Calculated properties

GGA-PBE run on WPdSi (Pnma) finished: unit cell volume = 177.1 Å³, number of atoms in the cell = 12
r²SCAN run on Sc6ReO12 (R-3) finished: unit cell volume (hexagonal axes) = 644.1 Å³, number of atoms in the cell = 57
r²SCAN run on Na2Si2O5 (sodium disilicate) (P2_1/c) finished: unit cell volume (Z = 4) = 466.2 Å³
PET-OMat-S (machine-learned potential) run on Co4NiPtGa6 (I4/mmm) finished: cell volume (24 atoms) = 303.5 Å³
r2SCAN+D4 run on ordered Ga0.5Al0.5IrTe4 (P2) finished: volume of the unit cell (12 atoms) = 307.2 Å³, volume per atom = 25.60 Å³
MACE-MPA-0 (machine-learned potential) run on Ga3PAs2 (C2) finished: volume of the unit cell = 543.6 Å³, number of atoms in the cell = 24
optB88-vdW run on α-TiPt finished: unit-cell volume = 62.52 Å³, number of atoms in the cell = 4, volume per atom = 15.63 Å³
PET-OMat-S (machine-learned potential) run on ScNb2Si (P4/mmm) finished: volume of the conventional unit cell = 70.63 Å³, number of atoms in the cell = 4, volume per atom = 17.66 Å³
r²SCAN run on Co7Ni3Ga4 (R3) finished: conventional cell volume (hexagonal axes, 42 atoms) = 475.9 Å³
GFN1-xTB (tight binding) run on Ge5Si11 (Pm) finished: volume of the conventional unit cell (16 atoms) = 362.5 Å³
GGA-PBE run on Cd3HgS4 (P-43m) finished: unit cell volume = 206.5 Å³, number of atoms in the cell = 8
GGA-PBEsol run on Mg5HgO6 (C2/m) finished: conventional cell volume (24 atoms) = 247.1 Å³